Within r2SCAN, cubic Mg-Cu-In compound MgCu₄In in F-43m, cubic is found to have a ρph(300 K) along the best-conducting direction (r2SCAN) of 8.98 μΩ·cm, a r2SCAN electrical resistivity anisotropy ratio (max/min) of 1, a ρph(77 K) from Ziman's formula with r2SCAN of 1.58 μΩ·cm, a phonon-limited temperature coefficient of resistivity α (r2SCAN, 300 K) of 0.36 % per K, a Drude momentum relaxation time at T = 300 K calculated with r²SCAN of 11.5 fs and a ħω_p (r²SCAN) of 6.89 eV.
Within r2SCAN, cubic Ta-Mo-Tc compound Ta₂MoTc in Fm-3m, cubic is found to have a ρph(300 K) along the best-conducting direction (r2SCAN) of 5.42 μΩ·cm, a r2SCAN electrical resistivity anisotropy ratio (max/min) of 1, a ρph(77 K) from Ziman's formula with r2SCAN of 0.65 μΩ·cm, a phonon-limited temperature coefficient of resistivity α (r2SCAN, 300 K) of 0.377 % per K, a Drude momentum relaxation time at T = 300 K calculated with r²SCAN of 18.0 fs and a ħω_p (r²SCAN) of 7.09 eV.
Within r2SCAN, half-Heusler MgPtSb is found to have a ρph(300 K) along the best-conducting direction (r2SCAN) of 11.71 μΩ·cm, a r2SCAN electrical resistivity anisotropy ratio (max/min) of 1, a ρph(77 K) from Ziman's formula with r2SCAN of 2.15 μΩ·cm, a phonon-limited temperature coefficient of resistivity α (r2SCAN, 300 K) of 0.35 % per K, a Drude momentum relaxation time at T = 300 K calculated with r²SCAN of 10.6 fs and a ħω_p (r²SCAN) of 6.28 eV.
tetragonal TaSiAs in P4/nmm, tetragonal was studied in r2SCAN, where its ρph(300 K) along the best-conducting direction (r2SCAN) equals 42.23 μΩ·cm, its r2SCAN electrical resistivity anisotropy ratio (max/min) equals 1.02, its ρph(77 K) from Ziman's formula with r2SCAN equals 5.89 μΩ·cm, its phonon-limited temperature coefficient of resistivity α (r2SCAN, 300 K) equals 0.376 % per K, its Drude momentum relaxation time at T = 300 K calculated with r²SCAN equals 15.1 fs and its ħω_p (r²SCAN) equals 2.76 eV.
tetragonal barium cadmium germanide (BaCd₂Ge₂) in I4/mmm, tetragonal was studied in r2SCAN, where its ρph(300 K) along the best-conducting direction (r2SCAN) equals 49.97 μΩ·cm.
La3PtIn5 in P-62m was studied in r2SCAN, where its ρph(300 K) along the best-conducting direction (r2SCAN) equals 72.27 μΩ·cm, its r2SCAN electrical resistivity anisotropy ratio (max/min) equals 1.31, its ρph(77 K) from Ziman's formula with r2SCAN equals 15.56 μΩ·cm, its phonon-limited temperature coefficient of resistivity α (r2SCAN, 300 K) equals 0.347 % per K, its electron mean free time in the Drude model at 300 K equals 17.7 fs and its ħω_p (r²SCAN) equals 1.88 eV.
L21 YbAu₂In was studied in r2SCAN, where its ρph(300 K) along the best-conducting direction (r2SCAN) equals 17.46 μΩ·cm.
HfTiZnB2 in Amm2 was studied in r2SCAN, where its ρph(300 K) along the best-conducting direction (r2SCAN) equals 11.98 μΩ·cm, its r2SCAN electrical resistivity anisotropy ratio (max/min) equals 1.45, its ρph(77 K) from Ziman's formula with r2SCAN equals 1.29 μΩ·cm, its temperature coefficient of resistivity (TCR) due to electron-phonon scattering at 300 K equals 0.45 % per K, its Drude momentum relaxation time at T = 300 K calculated with r²SCAN equals 25.7 fs and its ħω_p (r²SCAN) equals 3.73 eV.
cubic Ta-Tc compound TaTc in Pm-3m, cubic was studied in r2SCAN, where its ρph(300 K) along the best-conducting direction (r2SCAN) equals 3.76 μΩ·cm, its r2SCAN electrical resistivity anisotropy ratio (max/min) equals 1, its ρph(77 K) from Ziman's resistivity formula equals 0.46 μΩ·cm, its phonon-limited temperature coefficient of resistivity α (r2SCAN, 300 K) equals 0.38 % per K, its Drude momentum relaxation time at T = 300 K calculated with r²SCAN equals 44.8 fs and its ħω_p (r²SCAN) equals 5.39 eV.
cubic Li-Ni-Zn compound LiNiZn₂ in Fm-3m, cubic was studied in r2SCAN, where its ρph(300 K) along the best-conducting direction (r2SCAN) equals 5.31 μΩ·cm, its r2SCAN electrical resistivity anisotropy ratio (max/min) equals 1, its ρph(77 K) from Ziman's formula with r2SCAN equals 0.85 μΩ·cm, its phonon-limited temperature coefficient of resistivity α (r2SCAN, 300 K) equals 0.37 % per K, its Drude momentum relaxation time at T = 300 K calculated with r²SCAN equals 15.0 fs and its ħω_p (r²SCAN) equals 7.84 eV.
Within r2SCAN, orthorhombic Zr₂Be₂SiB in Pmmn, orthorhombic is found to have a ρph(300 K) along the best-conducting direction (r2SCAN) of 11.81 μΩ·cm, a r2SCAN electrical resistivity anisotropy ratio (max/min) of 1.29, a ρph(77 K) from Ziman's formula with r2SCAN of 1.10 μΩ·cm, a temperature coefficient of resistivity (TCR) due to electron-phonon scattering at 300 K of 0.444 % per K, a Drude momentum relaxation time at T = 300 K calculated with r²SCAN of 16.9 fs and a ħω_p (r²SCAN) of 4.60 eV.
hexagonal calcium niobium boride (CaNbB₄) in P6/mmm, hexagonal was studied in r2SCAN, where its ρph(300 K) along the best-conducting direction (r2SCAN) equals 16.41 μΩ·cm, its r2SCAN electrical resistivity anisotropy ratio (max/min) equals 2.3, its ρph(77 K) from Ziman's resistivity formula equals 1.02 μΩ·cm, its phonon-limited temperature coefficient of resistivity α (r2SCAN, 300 K) equals 0.507 % per K, its Drude momentum relaxation time at T = 300 K calculated with r²SCAN equals 11.8 fs and its ħω_p (r²SCAN) equals 4.53 eV.